DFT results

Compound  Space group  Method  Conduction-band effective mass [mₑ]
KSrCoCl5  C2/c  r2SCAN+U+rVV10  16.00